DFT results

Ba5Si3F (I4/mcm) by DFT (r2SCAN) (remark: metallic, and in good metals electrons carry most of the heat) -> bulk-to-shear modulus ratio 1.73, longitudinal elastic wave velocity (vl) 3.50 km s⁻¹, vt 2.00 km s⁻¹, average speed of sound 2.22 km s⁻¹, Debye temperature 206 K, theoretical minimum κL 0.41 W/m·K
ZnGaPS (R3m) by DFT (r2SCAN) -> formation energy from the elements -0.73 eV atom⁻¹
KAgNpS3 (Cmcm) by DFT (r2SCAN) -> highest phonon frequency ω_max 295 1/cm, mean phonon frequency 159 1/cm, Debye temperature from the first moment of the phonon density of states 305 K, widest gap in the phonon density of states 39 1/cm, zero-point vibrational energy 29.6 meV/atom, specific isochoric heat capacity cv at T = 298 K 0.293 kJ/(kg K)
ScIn2S4 (Imma), In-site Ga (4-fold site), 1 in 8 by AM05 -> DOS near EF (about ±0.4 eV) 0.364 states/eV per atom